First-principles data

r2SCAN run on Mg4IrZn in I4/mcm finished: G = 23.5 GPa, elastic modulus (E) = 63.0 GPa, transverse contraction ratio = 0.34, calculated density = 5.14 g cm⁻³, bulk modulus −V(∂P/∂V) = 65.0 GPa, universal elastic anisotropy index = 3.1
r2SCAN run on EuPt4In in F-43m finished: G = 56.0 GPa, elastic modulus (E) = 150 GPa, transverse contraction ratio = 0.34, calculated density = 15.6 g cm⁻³, bulk modulus −V(∂P/∂V) = 160 GPa, universal elastic anisotropy index = 0.23
r2SCAN run on CaYPdAg in F-43m finished: G = 26.2 GPa, elastic modulus (E) = 69.7 GPa, transverse contraction ratio = 0.33, calculated density = 6.31 g cm⁻³, bulk modulus −V(∂P/∂V) = 68.2 GPa, universal elastic anisotropy index = 0.00
r2SCAN run on Hf4CuSi3 in Pmm2 finished: G = 94.1 GPa, elastic modulus (E) = 235 GPa, transverse contraction ratio = 0.25, calculated density = 10.5 g cm⁻³, bulk modulus −V(∂P/∂V) = 156 GPa, universal elastic anisotropy index = 0.58
r2SCAN run on ordered Ba0.5Ca0.5F2 in I41/amd finished: G = 28.6 GPa, elastic modulus (E) = 75.7 GPa, transverse contraction ratio = 0.33, calculated density = 4.26 g cm⁻³, bulk modulus −V(∂P/∂V) = 71.9 GPa, universal elastic anisotropy index = 0.20
r2SCAN+U run on DyFeO3 in Pm-3m finished: G = 98 GPa, elastic modulus (E) = 254 GPa
r2SCAN+rVV10 run on Ba6AsS4 in Cmcm finished: G = 19.9 GPa, elastic modulus (E) = 50.6 GPa, transverse contraction ratio = 0.27, calculated density = 4.44 g cm⁻³, bulk modulus −V(∂P/∂V) = 36.6 GPa, universal elastic anisotropy index = 0.43
r2SCAN+rVV10 run on GaSn2Bi in P4/mmm finished: G = 8.5 GPa, elastic modulus (E) = 24.2 GPa, transverse contraction ratio = 0.42, calculated density = 8.15 g cm⁻³, bulk modulus −V(∂P/∂V) = 52.1 GPa, universal elastic anisotropy index = 3.7
r2SCAN+U run on Li4V7O12 in P-1 finished: G = 83 GPa, elastic modulus (E) = 205 GPa
r2SCAN run on Zr7MoO16 in P1 finished: G = 107 GPa, elastic modulus (E) = 275 GPa
r2SCAN+U run on Sr2FeO4 in I4/mmm finished: G = 70.8 GPa, elastic modulus (E) = 179 GPa, transverse contraction ratio = 0.26, calculated density = 5.30 g cm⁻³, bulk modulus −V(∂P/∂V) = 126 GPa, universal elastic anisotropy index = 0.05
r2SCAN run on Mg4Ag3Zn in R-3m finished: G = 30.5 GPa, elastic modulus (E) = 79.5 GPa, transverse contraction ratio = 0.30, calculated density = 5.65 g cm⁻³, bulk modulus −V(∂P/∂V) = 67.2 GPa, universal elastic anisotropy index = 3.9
r2SCAN run on V2RhPd3 in Pmm2 finished: G = 77.7 GPa, elastic modulus (E) = 205 GPa, transverse contraction ratio = 0.32, calculated density = 10.2 g cm⁻³, bulk modulus −V(∂P/∂V) = 191 GPa, universal elastic anisotropy index = 1.5
r2SCAN+rVV10 run on RbBaAsS4 in P21/m finished: G = 10.6 GPa, elastic modulus (E) = 26.6 GPa, transverse contraction ratio = 0.25, calculated density = 3.48 g cm⁻³, bulk modulus −V(∂P/∂V) = 16.7 GPa, universal elastic anisotropy index = 1.4
r2SCAN+U run on Fe3(PO4)2·4H2O in P21/c finished: G = 32.9 GPa, elastic modulus (E) = 85.6 GPa, transverse contraction ratio = 0.30, calculated density = 3.17 g cm⁻³, bulk modulus −V(∂P/∂V) = 68.0 GPa, universal elastic anisotropy index = 0.49 [measured: density 3.19 g/cm³ (ludlamite)]
r2SCAN run on Pd3Zn in P4/mmm finished: G = 54 GPa, elastic modulus (E) = 146 GPa